{"compound": "Sr2Cu4AlSi3", "space_group": "No. 115", "method": "r²SCAN", "energy above the convex hull [meV atom⁻¹]": 75, "cohesive energy [eV atom⁻¹]": 4.01, "density of states at the Fermi energy [per eV per atom]": 0.39, "bare Sommerfeld coefficient [mJ/(mol K²)]": 9.3, "calculated density [g cm⁻³]": 5.13}
{"compound": "LaNiZn4", "space_group": "No. 187", "method": "r²SCAN", "energy above the convex hull [meV atom⁻¹]": 13, "cohesive energy [eV atom⁻¹]": 2.76, "density of states at the Fermi energy [per eV per atom]": 0.54, "bare Sommerfeld coefficient [mJ/(mol K²)]": 7.68, "calculated density [g cm⁻³]": 7.50}